DFT results

orthorhombic CaMgSi (Pnma) | r²SCAN + SOC (remark: The undoped crystal's own electrons and holes change the coefficient by 10 μV/K or more up to 10¹⁸ per cm³ at 300 K, up to 10¹⁹ at 600 K and up to 10²⁰ at 900 K, and the second set's often at heavier doping and lower temperature too. Those values, of which some even have their sign reversed, hang on the gap, and on giving electrons and holes the same relaxation time. r2SCAN usually makes a gap too narrow. HSE06 gives these bands a gap of 0.29 eV) | undoped conductivity over relaxation time (300 K): 0.12 ×10¹⁸ per Ω m s | undoped conductivity over relaxation time (600 K): 1.4 ×10¹⁸ per Ω m s | undoped conductivity over relaxation time (900 K): 4.1 ×10¹⁸ per Ω m s
cubic ordered Hg0.25Cd0.75S (P-43m) | r²SCAN + SOC (remark: The undoped crystal's own electrons and holes change the coefficient by 10 μV/K or more up to 10¹⁸ per cm³ at 900 K, and the second set's often at heavier doping and lower temperature too. Those values hang on the gap, and on giving electrons and holes the same relaxation time. r2SCAN usually makes a gap too narrow. HSE06 gives these bands a gap of 1.65 eV) | undoped conductivity over relaxation time (600 K): 0.00018 ×10¹⁸ per Ω m s | undoped conductivity over relaxation time (900 K): 0.011 ×10¹⁸ per Ω m s
monoclinic Nb2PdS4Se2 (C2/m) | r²SCAN + SOC (remark: The undoped crystal's own electrons and holes change the coefficient by 10 μV/K or more up to 10²¹ per cm³ at 300 K, up to 10²¹ at 600 K and up to 10²¹ at 900 K, and the second set's often at heavier doping and lower temperature too. Those values, of which some even have their sign reversed, hang on the overlap, and on giving electrons and holes the same relaxation time. r2SCAN can close a real gap) | undoped conductivity over relaxation time (best conducting, 300 K): 220 ×10¹⁸ per Ω m s | undoped conductivity over relaxation time (best conducting, 600 K): 220 ×10¹⁸ per Ω m s | undoped conductivity over relaxation time (best conducting, 900 K): 210 ×10¹⁸ per Ω m s | undoped conductivity over relaxation time (second, 300 K): 31 ×10¹⁸ per Ω m s | undoped conductivity over relaxation time (second, 600 K): 30 ×10¹⁸ per Ω m s | undoped conductivity over relaxation time (second, 900 K): 29 ×10¹⁸ per Ω m s
orthorhombic AlIn2N3 (Cmc21) | r²SCAN + SOC | undoped conductivity over relaxation time (a, 900 K): 0.0022 ×10¹⁸ per Ω m s | undoped conductivity over relaxation time (b, 900 K): 0.0022 ×10¹⁸ per Ω m s | undoped conductivity over relaxation time (c, 900 K): 0.0021 ×10¹⁸ per Ω m s
LiNbO3-type O3PbZn | r²SCAN + SOC (remark: The undoped crystal's own electrons and holes change the coefficient by 10 μV/K or more up to 10¹⁹ per cm³ at 300 K, up to 10²⁰ at 600 K and up to 10²¹ at 900 K, and the second set's often at heavier doping and lower temperature too. Those values, of which some even have their sign reversed, hang on the gap, and on giving electrons and holes the same relaxation time. r2SCAN usually makes a gap too narrow. HSE06 gives these bands a gap of 1.19 eV) | undoped conductivity over relaxation time (300 K): 0.046 ×10¹⁸ per Ω m s | undoped conductivity over relaxation time (600 K): 1.1 ×10¹⁸ per Ω m s | undoped conductivity over relaxation time (900 K): 3.4 ×10¹⁸ per Ω m s
rock-salt PbTe (Fm-3m) | r²SCAN + SOC (remark: The undoped crystal's own electrons and holes change the coefficient by 10 μV/K or more up to 10¹⁸ per cm³ at 300 K, up to 10¹⁹ at 600 K and up to 10²⁰ at 900 K, and the second set's often at heavier doping and lower temperature too. Those values hang on the gap, and on giving electrons and holes the same relaxation time. r2SCAN usually makes a gap too narrow. HSE06 gives these bands a gap of 0.20 eV) | undoped conductivity over relaxation time (300 K): 0.25 ×10¹⁸ per Ω m s | undoped conductivity over relaxation time (600 K): 2.0 ×10¹⁸ per Ω m s | undoped conductivity over relaxation time (900 K): 6.1 ×10¹⁸ per Ω m s
chalcopyrite AgInS2 | r²SCAN + SOC (remark: The undoped crystal's own electrons and holes change the coefficient by 10 μV/K or more up to 10¹⁸ per cm³ at 900 K, and the second set's often at heavier doping and lower temperature too. Those values hang on the gap, and on giving electrons and holes the same relaxation time. r2SCAN usually makes a gap too narrow. HSE06 gives these bands a gap of 1.48 eV) | undoped conductivity over relaxation time (600 K): 0.0016 ×10¹⁸ per Ω m s | undoped conductivity over relaxation time (900 K): 0.045 ×10¹⁸ per Ω m s
tetragonal HgSe4SiTl2 (I-42m) | HSE06 + SOC | undoped conductivity over relaxation time (600 K): 0.00011 ×10¹⁸ per Ω m s | undoped conductivity over relaxation time (900 K): 0.0071 ×10¹⁸ per Ω m s
tetragonal AgCu2NbSe4 (P-42m) | HSE06 + SOC | undoped conductivity over relaxation time (900 K): 2.8e-05 ×10¹⁸ per Ω m s
orthorhombic AlB14Li (Imma) | HSE06 + SOC | undoped conductivity over relaxation time (a, 900 K): 6.2e-05 ×10¹⁸ per Ω m s | undoped conductivity over relaxation time (b, 900 K): 6e-05 ×10¹⁸ per Ω m s | undoped conductivity over relaxation time (c, 900 K): 3.1e-05 ×10¹⁸ per Ω m s
tetragonal ordered Hg0.5Zn0.5Se (P-4m2) | r²SCAN + SOC (remark: The undoped crystal's own electrons and holes change the coefficient by 10 μV/K or more up to 10¹⁸ per cm³ at 600 K and up to 10¹⁹ at 900 K, and the second set's often at heavier doping and lower temperature too. Those values, of which some even have their sign reversed, hang on the gap, and on giving electrons and holes the same relaxation time. r2SCAN usually makes a gap too narrow. HSE06 gives these bands a gap of 0.79 eV) | undoped conductivity over relaxation time (a, 300 K): 0.0024 ×10¹⁸ per Ω m s | undoped conductivity over relaxation time (a, 600 K): 0.15 ×10¹⁸ per Ω m s | undoped conductivity over relaxation time (a, 900 K): 0.69 ×10¹⁸ per Ω m s | undoped conductivity over relaxation time (c, 300 K): 0.0015 ×10¹⁸ per Ω m s | undoped conductivity over relaxation time (c, 600 K): 0.099 ×10¹⁸ per Ω m s | undoped conductivity over relaxation time (c, 900 K): 0.50 ×10¹⁸ per Ω m s
defect chalcopyrite Ga2HgSe4 | HSE06 + SOC | undoped conductivity over relaxation time (900 K): 7.1e-05 ×10¹⁸ per Ω m s
SrAu2O4 (I41/a) | r²SCAN + SOC | undoped conductivity over relaxation time (a, 900 K): 0.00010 ×10¹⁸ per Ω m s | undoped conductivity over relaxation time (c, 900 K): 0.00011 ×10¹⁸ per Ω m s
MgHfPt2Sb2 (I-42d) | r²SCAN + SOC (remark: The undoped crystal's own electrons and holes change the coefficient by 10 μV/K or more up to 10¹⁹ per cm³ at 300 K, up to 10¹⁹ at 600 K and up to 10²⁰ at 900 K, and the second set's often at heavier doping and lower temperature too. Those values hang on the gap, and on giving electrons and holes the same relaxation time. HSE06 gives these bands a gap of 0.07 eV) | undoped conductivity over relaxation time (a, 300 K): 0.22 ×10¹⁸ per Ω m s | undoped conductivity over relaxation time (a, 600 K): 0.92 ×10¹⁸ per Ω m s | undoped conductivity over relaxation time (a, 900 K): 2.1 ×10¹⁸ per Ω m s | undoped conductivity over relaxation time (c, 300 K): 0.55 ×10¹⁸ per Ω m s | undoped conductivity over relaxation time (c, 600 K): 1.6 ×10¹⁸ per Ω m s | undoped conductivity over relaxation time (c, 900 K): 2.9 ×10¹⁸ per Ω m s
Sr2AgSbO6 (P21/c) | r²SCAN + SOC (remark: The undoped crystal's own electrons and holes change the coefficient by 10 μV/K or more up to 10¹⁸ per cm³ at 900 K, and the second set's often at heavier doping and lower temperature too. Those values hang on the gap, and on giving electrons and holes the same relaxation time. r2SCAN usually makes a gap too narrow) | undoped conductivity over relaxation time (best conducting, 900 K): 0.0047 ×10¹⁸ per Ω m s | undoped conductivity over relaxation time (second, 900 K): 0.0011 ×10¹⁸ per Ω m s | undoped conductivity over relaxation time (third, 900 K): 0.00038 ×10¹⁸ per Ω m s
tetragonal ordered CdTe0.5Se0.5 (I-42d) | HSE06 + SOC | undoped conductivity over relaxation time (a, 900 K): 0.0016 ×10¹⁸ per Ω m s | undoped conductivity over relaxation time (c, 900 K): 0.0017 ×10¹⁸ per Ω m s
rhombohedral BiMgO3 (R3) | r²SCAN + SOC (remark: The undoped crystal's own electrons and holes change the coefficient by 10 μV/K or more up to 10¹⁸ per cm³ at 900 K, and the second set's often at heavier doping and lower temperature too. Those values hang on the gap, and on giving electrons and holes the same relaxation time. r2SCAN usually makes a gap too narrow. HSE06 gives these bands a gap of 1.97 eV) | undoped conductivity over relaxation time (a, 900 K): 0.0035 ×10¹⁸ per Ω m s | undoped conductivity over relaxation time (c, 900 K): 0.0071 ×10¹⁸ per Ω m s
orthorhombic AlP3Si (Pnma) | HSE06 + SOC | undoped conductivity over relaxation time (a, 600 K): 0.0020 ×10¹⁸ per Ω m s | undoped conductivity over relaxation time (a, 900 K): 0.059 ×10¹⁸ per Ω m s | undoped conductivity over relaxation time (b, 600 K): 0.00069 ×10¹⁸ per Ω m s | undoped conductivity over relaxation time (b, 900 K): 0.020 ×10¹⁸ per Ω m s | undoped conductivity over relaxation time (c, 600 K): 0.0016 ×10¹⁸ per Ω m s | undoped conductivity over relaxation time (c, 900 K): 0.047 ×10¹⁸ per Ω m s